{"formula": "Pd6Cu2Sn", "sg": "C2/m", "xc": "r²SCAN", "mean atoms-in-molecules (AIM) basin volume for Pd [Å^3]": 15.7, "mean atoms-in-molecules (AIM) basin volume for Cu [Å^3]": 11.5, "mean atoms-in-molecules (AIM) basin volume for Sn [Å^3]": 15.2}
{"formula": "Cs5OBrCl2", "sg": "Immm", "xc": "r2SCAN+rVV10", "mean atoms-in-molecules (AIM) basin volume for Cs [Å^3]": 38.3, "mean atoms-in-molecules (AIM) basin volume for O [Å^3]": 17.8, "mean atoms-in-molecules (AIM) basin volume for Br [Å^3]": 50.9, "mean atoms-in-molecules (AIM) basin volume for Cl [Å^3]": 39.3}
{"formula": "Mn3Cr2Si3O12 garnet", "xc": "r2SCAN+U", "mean atoms-in-molecules (AIM) basin volume for Mn [Å^3]": 10.0, "mean atoms-in-molecules (AIM) basin volume for Cr [Å^3]": 7.4, "mean atoms-in-molecules (AIM) basin volume for Si [Å^3]": 2.8, "mean atoms-in-molecules (AIM) basin volume for O [Å^3]": 12.6}
{"formula": "CoInTaS3", "sg": "P2_1/m", "xc": "r²SCAN", "mean atoms-in-molecules (AIM) basin volume for Co [Å^3]": 11.3, "mean atoms-in-molecules (AIM) basin volume for In [Å^3]": 27.1, "mean atoms-in-molecules (AIM) basin volume for Ta [Å^3]": 12.3, "mean atoms-in-molecules (AIM) basin volume for S [Å^3]": 23.7}
{"formula": "Mg6PdSb2", "sg": "P-62m", "xc": "r²SCAN", "mean atoms-in-molecules (AIM) basin volume for Mg [Å^3]": 7.6, "mean atoms-in-molecules (AIM) basin volume for Pd [Å^3]": 51.0, "mean atoms-in-molecules (AIM) basin volume for Sb [Å^3]": 50.5}
{"formula": "Tl4GeCl6", "sg": "Cc", "xc": "r2SCAN+rVV10", "mean atoms-in-molecules (AIM) basin volume for Tl [Å^3]": 31.8, "mean atoms-in-molecules (AIM) basin volume for Ge [Å^3]": 20.8, "mean atoms-in-molecules (AIM) basin volume for Cl [Å^3]": 29.5}
{"formula": "NbPtAu", "sg": "Cmcm", "xc": "r²SCAN", "mean atoms-in-molecules (AIM) basin volume for Nb [Å^3]": 13.1, "mean atoms-in-molecules (AIM) basin volume for Pt [Å^3]": 18.3, "mean atoms-in-molecules (AIM) basin volume for Au [Å^3]": 18.1}
{"formula": "YNiCu2Zn", "sg": "Imm2", "xc": "r²SCAN", "mean atoms-in-molecules (AIM) basin volume for Y [Å^3]": 15.2, "mean atoms-in-molecules (AIM) basin volume for Ni [Å^3]": 16.5, "mean atoms-in-molecules (AIM) basin volume for Cu [Å^3]": 15.9, "mean atoms-in-molecules (AIM) basin volume for Zn [Å^3]": 14.9}
{"formula": "La5PdSn2", "sg": "Pbam", "xc": "r²SCAN", "mean atoms-in-molecules (AIM) basin volume for La [Å^3]": 27.5, "mean atoms-in-molecules (AIM) basin volume for Pd [Å^3]": 36.1, "mean atoms-in-molecules (AIM) basin volume for Sn [Å^3]": 43.4}
{"formula": "Hf2CrIr", "sg": "Fm-3m", "xc": "r²SCAN", "mean atoms-in-molecules (AIM) basin volume for Hf [Å^3]": 13.4, "mean atoms-in-molecules (AIM) basin volume for Cr [Å^3]": 15.0, "mean atoms-in-molecules (AIM) basin volume for Ir [Å^3]": 25.7}
{"formula": "CuUO4", "sg": "P2_1/c", "xc": "r2SCAN+U", "mean atoms-in-molecules (AIM) basin volume for Cu [Å^3]": 10.2, "mean atoms-in-molecules (AIM) basin volume for U [Å^3]": 14.4, "mean atoms-in-molecules (AIM) basin volume for O [Å^3]": 13.5}
{"formula": "Ba2Bi", "sg": "I4/mmm", "xc": "r2SCAN+rVV10", "mean atoms-in-molecules (AIM) basin volume for Ba [Å^3]": 35.6, "mean atoms-in-molecules (AIM) basin volume for Bi [Å^3]": 61.7}
{"formula": "WNi2Pt", "sg": "Pnma", "xc": "r²SCAN", "mean atoms-in-molecules (AIM) basin volume for W [Å^3]": 13.0, "mean atoms-in-molecules (AIM) basin volume for Ni [Å^3]": 10.6, "mean atoms-in-molecules (AIM) basin volume for Pt [Å^3]": 17.2}
{"formula": "Ba3P2Se8", "sg": "P2_1/c", "xc": "r2SCAN+rVV10", "mean atoms-in-molecules (AIM) basin volume for Ba [Å^3]": 27.7, "mean atoms-in-molecules (AIM) basin volume for P [Å^3]": 14.6, "mean atoms-in-molecules (AIM) basin volume for Se [Å^3]": 33.4}
{"formula": "VTeSe", "sg": "C2/m", "xc": "r2SCAN+rVV10", "mean atoms-in-molecules (AIM) basin volume for V [Å^3]": 10.5, "mean atoms-in-molecules (AIM) basin volume for Te [Å^3]": 33.0, "mean atoms-in-molecules (AIM) basin volume for Se [Å^3]": 27.7}
{"formula": "Ca2Pt2In", "sg": "C2/c", "xc": "r²SCAN", "mean atoms-in-molecules (AIM) basin volume for Ca [Å^3]": 14.1, "mean atoms-in-molecules (AIM) basin volume for Pt [Å^3]": 29.7, "mean atoms-in-molecules (AIM) basin volume for In [Å^3]": 25.7}
{"formula": "NaMgGaF6", "sg": "P-31c", "xc": "r²SCAN", "mean atoms-in-molecules (AIM) basin volume for Na [Å^3]": 8.4, "mean atoms-in-molecules (AIM) basin volume for Mg [Å^3]": 4.5, "mean atoms-in-molecules (AIM) basin volume for Ga [Å^3]": 6.5, "mean atoms-in-molecules (AIM) basin volume for F [Å^3]": 15.2}
{"formula": "Ag2RuF8", "sg": "C2/m", "xc": "r²SCAN", "mean atoms-in-molecules (AIM) basin volume for Ag [Å^3]": 17.6, "mean atoms-in-molecules (AIM) basin volume for Ru [Å^3]": 9.4, "mean atoms-in-molecules (AIM) basin volume for F [Å^3]": 14.7}
{"formula": "YCu2Sn2", "sg": "P2_1/m", "xc": "r²SCAN", "mean atoms-in-molecules (AIM) basin volume for Y [Å^3]": 17.4, "mean atoms-in-molecules (AIM) basin volume for Cu [Å^3]": 16.8, "mean atoms-in-molecules (AIM) basin volume for Sn [Å^3]": 25.0}
{"formula": "Sr2RhSnO6", "sg": "P21/c", "xc": "r²SCAN", "mean atoms-in-molecules (AIM) basin volume for Sr [Å^3]": 15.6, "mean atoms-in-molecules (AIM) basin volume for Rh [Å^3]": 10.8, "mean atoms-in-molecules (AIM) basin volume for Sn [Å^3]": 9.5, "mean atoms-in-molecules (AIM) basin volume for O [Å^3]": 12.6}
{"formula": "Fe4NiPd3", "sg": "C2/m", "xc": "r²SCAN", "mean atoms-in-molecules (AIM) basin volume for Fe [Å^3]": 11.5, "mean atoms-in-molecules (AIM) basin volume for Ni [Å^3]": 11.9, "mean atoms-in-molecules (AIM) basin volume for Pd [Å^3]": 15.7}
{"formula": "rhombohedral La2Co7", "xc": "r²SCAN", "mean atoms-in-molecules (AIM) basin volume for La [Å^3]": 19.9, "mean atoms-in-molecules (AIM) basin volume for Co [Å^3]": 14.2}
{"formula": "Ti2PdPt5", "sg": "Pbam", "xc": "r²SCAN", "mean atoms-in-molecules (AIM) basin volume for Ti [Å^3]": 8.9, "mean atoms-in-molecules (AIM) basin volume for Pd [Å^3]": 15.1, "mean atoms-in-molecules (AIM) basin volume for Pt [Å^3]": 17.4}
{"formula": "C13H14Cl2N2Zn", "sg": "P2_1/m", "xc": "r2SCAN+rVV10", "mean atoms-in-molecules (AIM) basin volume for N [Å^3]": 13.4, "mean atoms-in-molecules (AIM) basin volume for H [Å^3]": 6.6, "mean atoms-in-molecules (AIM) basin volume for Zn [Å^3]": 11.9, "mean atoms-in-molecules (AIM) basin volume for C [Å^3]": 9.9, "mean atoms-in-molecules (AIM) basin volume for Cl [Å^3]": 33.7}
{"formula": "Y2CoB6", "sg": "Pbam", "xc": "r²SCAN", "mean atoms-in-molecules (AIM) basin volume for Y [Å^3]": 12.5, "mean atoms-in-molecules (AIM) basin volume for Co [Å^3]": 11.2, "mean atoms-in-molecules (AIM) basin volume for B [Å^3]": 9.7}
{"formula": "ErNi4Cd", "sg": "F-43m", "xc": "r²SCAN", "mean atoms-in-molecules (AIM) basin volume for Er [Å^3]": 13.9, "mean atoms-in-molecules (AIM) basin volume for Ni [Å^3]": 13.1, "mean atoms-in-molecules (AIM) basin volume for Cd [Å^3]": 16.7}
{"formula": "C15H12BrClN2O3", "sg": "Cc", "xc": "r2SCAN+rVV10", "mean atoms-in-molecules (AIM) basin volume for C [Å^3]": 9.6, "mean atoms-in-molecules (AIM) basin volume for H [Å^3]": 5.8, "mean atoms-in-molecules (AIM) basin volume for O [Å^3]": 15.2, "mean atoms-in-molecules (AIM) basin volume for N [Å^3]": 13.0, "mean atoms-in-molecules (AIM) basin volume for Br [Å^3]": 34.2, "mean atoms-in-molecules (AIM) basin volume for Cl [Å^3]": 31.2}
{"formula": "Sr2YRh4Sn3", "sg": "P-4m2", "xc": "r²SCAN", "mean atoms-in-molecules (AIM) basin volume for Sr [Å^3]": 19.3, "mean atoms-in-molecules (AIM) basin volume for Y [Å^3]": 16.1, "mean atoms-in-molecules (AIM) basin volume for Rh [Å^3]": 25.4, "mean atoms-in-molecules (AIM) basin volume for Sn [Å^3]": 24.0}
{"formula": "K3La2AcTe6", "sg": "C2/m", "xc": "r2SCAN+rVV10", "mean atoms-in-molecules (AIM) basin volume for K [Å^3]": 22.7, "mean atoms-in-molecules (AIM) basin volume for La [Å^3]": 24.0, "mean atoms-in-molecules (AIM) basin volume for Ac [Å^3]": 27.5, "mean atoms-in-molecules (AIM) basin volume for Te [Å^3]": 54.4}
{"formula": "BiSc4TeSe2", "sg": "P2/m", "xc": "r²SCAN", "mean atoms-in-molecules (AIM) basin volume for Bi [Å^3]": 38.3, "mean atoms-in-molecules (AIM) basin volume for Sc [Å^3]": 12.2, "mean atoms-in-molecules (AIM) basin volume for Te [Å^3]": 37.4, "mean atoms-in-molecules (AIM) basin volume for Se [Å^3]": 30.4}
{"formula": "Mg4Ag3Ga5", "sg": "P-1", "xc": "r²SCAN", "mean atoms-in-molecules (AIM) basin volume for Mg [Å^3]": 7.1, "mean atoms-in-molecules (AIM) basin volume for Ag [Å^3]": 24.5, "mean atoms-in-molecules (AIM) basin volume for Ga [Å^3]": 24.1}
{"formula": "HfZrIn2", "sg": "Cmmm", "xc": "r²SCAN", "mean atoms-in-molecules (AIM) basin volume for Hf [Å^3]": 18.9, "mean atoms-in-molecules (AIM) basin volume for Zr [Å^3]": 18.1, "mean atoms-in-molecules (AIM) basin volume for In [Å^3]": 24.8}